GaAl2N3 (Cm) by SevenNet-l3i5 (machine-learned potential) → volume of the conventional unit cell 263.5 Å³, number of formula units Z 4
Mg2La4Ir5RhGa8 (I-42m) by GGA-PBEsol → cell volume V (Z = 2) 767.0 Å³
Sr2MgWO6 (P2_1/c) by r²SCAN → cell volume 247.4 Å³, number of atoms in the cell 20
ScBiO3 (Cm) by SevenNet-l3i5 (machine-learned potential) → conventional cell volume (Z = 4) 287.4 Å³
Mg2VSe4F (Pm) by r2SCAN+rVV10 → volume of the conventional unit cell 1235 Å³, number of formula units Z 8
CuAuGa (P-62m) by r²SCAN → unit cell volume (9 atoms) 132.8 Å³
NiAl2O3(O2) (C2/c) by r2SCAN+U → cell volume 1411 Å³, number of atoms in the cell 160, volume per atom 8.820 Å³
Ba2Sr4Ca5 (C2/m) by r²SCAN → volume of the unit cell (Z = 2) 1181 Å³
Na2HgSiS3Se (Cm) by r²SCAN → unit cell volume 374.5 Å³, number of atoms in the cell 16
SiC (Pnnm) by GGA-PBEsol → unit-cell volume (Z = 4) 86.62 Å³
AlN by PBE+D3 → unit-cell volume (4 atoms) 42.24 Å³
SnGe5 (P-4m2) by r²SCAN → volume of the conventional unit cell (12 atoms) 297.5 Å³, volume per atom 24.79 Å³
NiPt3Zn2H2 (P-3m1) by r²SCAN → cell volume (8 atoms) 89.60 Å³
Zn16OS15 (I-43m) by r²SCAN → unit-cell volume (Z = 2) 1215 Å³
KNaO (F-43m) by r²SCAN → unit cell volume (Z = 4) 217.2 Å³
Rb3Sb2Cl9 (Pnma) by r2SCAN+rVV10 → volume of the unit cell 1705 Å³, number of formula units Z 4
Ba2Pt3AuSn4 (P-4m2) by HSEsol+SOC → volume of the unit cell 237.1 Å³, number of atoms in the cell 10
Nb3Co2NiSi3 (P3m1) by r²SCAN → conventional cell volume (Z = 1) 135.7 Å³
Mo2Fe (Fmmm) by GGA-PBE → cell volume V (12 atoms) 173.1 Å³
V2CrSi (P4_2/mmc) by r²SCAN → cell volume 98.56 Å³, number of formula units Z 2
Ca3ZnO4 (P4/mmm) by r2SCANh → cell volume 102.2 Å³, number of formula units Z 1
spinel CdAl2O4 by r²SCAN → volume of the unit cell 589.7 Å³, number of atoms in the cell 56, volume per atom 10.53 Å³
InGaB2N4 (P-42m) by WC → unit-cell volume 73.85 Å³, number of atoms in the cell 8
hexagonal-diamond Ge (P6_3/mmc) by MACE-MPA-0 (machine-learned potential) → volume of the unit cell (4 atoms) 94.29 Å³, volume per atom 23.57 Å³